| formula | case | functional | remark | vertical trap level above the valence band edge for q = 0 → -1 [eV] | vertical trap depth below the conduction band edge for q = 0 → -1 [eV] | vertical trap level above the valence band edge for q = -3 → -2 [eV] | vertical trap depth below the conduction band edge for q = -3 → -2 [eV] |
|---|---|---|---|---|---|---|---|
| glassy hafnium-silicon-nitrogen-oxygen (18.2 at.% Hf, 18.2 at.% Si, 18.2 at.% N and 45.5 at.% O) | interstitial C, site average | DFT-HSE06 | this method missed its lab check in oxides; a learned potential made the glass; only 3 of 6 sites gave a value | 3.98 | 0.54 | 1.49 | 3.04 |